DFT results

1. MnIr2Ga4 (R-3m, No. 166): PBEsol min. optical phonon freq. at Γ (imag. as negative) 61.79 cm^-1
2. ZnGa2Al2 (Ibam): r2SCAN lightness in the CIE L*a*b* color space 92, CIELAB a* 0.00, colour coordinate b* -1, CIELAB chroma 1
3. Hg2CdTe3 (Cc, No. 9), v_Te, 4a site at x = 0.37, y = 0.42, z = 0.12, growth conditions giving the lowest defect formation energy: r²SCAN+rVV10 with HSE06 band edges (remark: further charges may be stable) formation energy with the Fermi level at midgap 1.18 eV
4. HfTaN3 (R-3), wavelength: 355, thickness: 2000, diameter: 80, bias: 5, gap: HSE06, bands: semilocal, permittivity: 11.3: a photodiode's simulation (drift-diffusion from r²SCAN and HSE06, with an input set by hand) (remark: with an input set by hand) photodiode 3 dB bandwidth 5.96 GHz, QE at 355 nm 100 %, bandwidth-efficiency product (BEP) 5.96 GHz, J_sat 411.4 A/cm²
5. Ca2NiP (Amm2, No. 38): r2SCAN cell volume per atom 21.7 A^3/atom
6. NiZrF6 (Fm-3m, No. 225), +0.75% isotropic strain within the (001) plane: HSE06 highest spin moment of any atom 1.823 Bohr magnetons, strain energy 1.255 meV per atom, ⟨σ∥⟩ (tension positive) 1.623 GPa
7. CsAuHgTe2 (Cmme, No. 67): MACE-MPA-0 (machine-learned potential) formation energy -0.51 eV atom⁻¹
8. CuSeCl (Cmce): r²SCAN+rVV10 theoretical smallest direct gap 0.21 eV
9. (NH4)4Rh(NO3)Cl6 (R32, No. 155): r²SCAN+rVV10 E_hull 97 meV per atom, cohesive energy 3.39 eV atom⁻¹, density ρ 2.26 g/cc
10. kesterite copper zinc germanium sulfide (I-4, No. 82), v_Cu, Wyckoff 2c, x = 0, y = 0.5, z = 0.25, in the chemical potential limit that most favors the defect: r²SCAN with HSE06 band edges defect formation energy at the valence band maximum (q = 0) 0.85 eV, defect formation energy at the valence band maximum (q = -1) 0.93 eV
11. Al5As3S3 (P2_1, No. 4), Ge_As: r²SCAN+rVV10, against HSE06's band edges acceptor level above the VBM 0.98 eV, distance of the deepest charge transition level from the closer band edge 0.98 eV, acceptor-related photoluminescence band maximum ħω_max 1.77 eV, classical capture barrier height in the configuration coordinate diagram 2.16 eV
12. PtTe (R-3m), dilute Si solute: r²SCAN+rVV10 (remark: it replaces Te) dissolution enthalpy under solute-saturated conditions 1.58 eV, ΔV on adding the solute -1.7 Å³ per solute atom
13. AgCuGa2O4 (P-6m2, No. 187), N_O, 2g (0, 0, 0.18), in the defect's most favourable growth limit: r²SCAN with HSE06 band edges (remark: further charges may be stable) formation energy with the Fermi level at midgap 3.47 eV
14. MgLaCu2Ge2 (P-3m1), on the lattice of MgLaPd2Ge2: SCAN density of states within about 0.2 eV of the Fermi energy 0.379 states/eV per atom
15. Ce3NpO8 (R-3m, No. 166): r2SCAN E_hull 1 meV per atom, cohesive energy 6.96 eV atom⁻¹, density ρ 8.13 g/cc, formation energy E_f calculated with spin–orbit coupling (SOC) -3.719 eV atom⁻¹
16. Cu2HgGeTe2S2 (C2, No. 5): r2SCAN bulk modulus K 61 GPa